DFT results

According to DFT-r2SCAN, Sc5Mg2RuIr2 (space group P4/mbm) has an electric field gradient V_zz at Mg of 0.52 ×10²¹ V/m², a Mg-site field-gradient asymmetry parameter of 0.78, a Mg quadrupolar coupling constant C_Q (absolute value) of 2.51 MHz, a Mg NQR frequency ν_NQR (highest line) of 0.688 MHz, an electric field gradient V_zz at Ru of -13.6 ×10²¹ V/m² and a Ru-site field-gradient asymmetry parameter of 0.00.

According to DFT-r2SCAN, Sr2PdP2 (space group C2/m, #12) (remark: metallic, and in good metals electrons carry most of the heat) has a B/G of 1.81, a longitudinal sound velocity of 4.82 km s⁻¹, a transverse elastic wave velocity v_t of 2.72 km s⁻¹, a Debye-averaged speed of sound of 3.03 km s⁻¹, a Debye temperature (Θ_D) of 313 K and a glass limit of κ_lat of 0.69 W/m-K.

At the DFT-r2SCAN level, ErOs2Si2 (space group I4/mmm, #139) shows a bulk modulus of 184 GPa.

According to DFT-r2SCAN, the (001) surface of GaSb (space group I4/mmm) has a γ_surf of 0.21 J/m^2.

At the DFT-r2SCAN level, the (110) Ni19Ge12 surface (space group C2, #5) (top layer NiGe2, then Ni6Ge2) shows a work function Φ of 4.91 eV.

At the DFT-HSE06 level, a fluorine interstitial in non-crystalline Al–O (40 at.% Al and 60 at.% O) (remark: this method failed its lab check; a learned potential made the glass) shows a σ[ε(0/-1)] over sites, level referenced to the VBM of 0.15 eV.

According to r2SCAN+rVV10, SnGe3 (space group P-4m2, #115) (remark: only rough, in a semimetal) has a ratio of the second-largest to the largest principal plasma energy of 1.

At the DFT-r2SCAN level, Ir2CuGa (space group Fm-3m, #225) shows a plasma energy of 6.32 eV, an rms Fermi velocity ⟨v_F²⟩^(1/2) of 4.61 ×10⁵ m/s and a λ × ρ_0 of 6.76 ×10⁻¹⁶ Ω m².

According to DFT-r2SCAN, BaHf2Sn4 (space group I4/mmm) has a magnetic moment per atom of 0.00 μ_B/atom.

At the r2SCAN+rVV10 level, CrMoSe4 (space group P-6m2, #187) (at T = 300 K) shows a 50% thermal conductivity accumulation frequency of 65 cm-1 and a 90% thermal conductivity accumulation frequency of 118 cm-1.

At the DFT-r2SCAN level, CaY2O4 (space group Cmcm) shows an electron effective mass for density of states calculations of 0.91 m0, a N_C (300 K) of 2.2e+19 cm^-3, an energy difference between the first and second conduction bands of 0.19 eV, a valence-band hole effective mass of 1.9 m0, a hole DOS mass m_dh of 5.3 m0 and a valence band effective density of states N_v at room temperature of 3.1e+20 cm^-3.

At the DFT-r2SCAN level, the (0001) LaNi2Ir3 surface (space group P6/mmm, #191) (NM calculation) shows a work function Φ of 3.13 eV.